LaSc4In5 (P4/mmm)
functional: r2SCAN
imaginary part of the interband dielectric function at 3 eV: 12
imaginary part of the interband dielectric function at 5 eV: 11

Sr(OH)I·4H2O (No. 2)
functional: r2SCAN with spin–orbit coupling
r²SCAN bandgap including SOC: 3.90 eV

Cd2SrAs2 (No. 164), n-type carriers
functional: r2SCAN with spin–orbit coupling
remark: The undoped crystal's own electrons and holes change the coefficient by 10 μV/K or more up to 10¹⁸ per cm³ at 900 K, and the second set's often at heavier doping and lower temperature too. Those values hang on the gap, and on giving electrons and holes the same relaxation time. r2SCAN usually makes a gap too narrow. HSE06 gives these bands a gap of 0.84 eV
maximum power factor per unit relaxation time (PF/τ) for Seebeck magnitudes ≥ 100 μV/K at 300 K: 4.1 ×10¹⁰ W/(m K² s)

AlGa7Sr2 (No. 115)
functional: r2SCAN
unscreened Drude plasma frequency ħω_p: 4.33 eV
smallest principal Drude plasma energy ħω_p: 2.42 eV
ħω of the lowest plasmon: 12.98 eV
solar absorptance of an opaque sample: 39 %
visible light transmittance of a 10 nm film: 14 %
width of the hyperbolic frequency range: 0.21 eV

ZnMgLi2As2 (No. 115)
functional: r2SCAN shifted to the HSE06 gap
calculated absorption onset relative to the band gap: 0.03 eV
direct absorption onset at α = 10 μm⁻¹: 2.81 eV
α at 589 nm (direct transitions only): 3.6 per μm
photovoltaic efficiency limit of a 0.5 μm film from direct optical transitions: 25.4 %

In2Ga2AsP3 (R3m)
functional: SevenNet-0 (machine-learned potential)
lowest q = 0 optical phonon frequency ν_opt (minus sign if imaginary): 20.12 cm^-1

Sc6IrO12 (R-3), neutral H interstitial, 38-atom cell, from the pure elements
functional: HSE06
energy of formation: -1.02 eV

TiW5N6 (No. 156)
functional: MACE-MPA-0 (machine-learned potential)
ΔHf: -0.36 eV/atom